Calculated properties

Task: estimate the r2SCAN+D4 result for krypton (space group No. 225).
Answer: calculated band gap 8.07 eV
When Kr (solid, Fm-3m) is measured, the band gap is 11.62 eV (4.2 K, exciton absorption series limit).

Q: What does r2SCAN+rVV10 give for C13H9N2O3ReS (space group No. 2)?
A: The calculated band gap is 1.76 eV.

Q: What does PBEsol+D3(BJ) give for Al2GaNP2 (space group No. 44) (at 6 GPa)?
A: The calculated band gap is 0.34 eV.

Task: estimate the HSE06 result for tungsten dinitride (space group No. 227).
Answer: calculated band gap 1.35 eV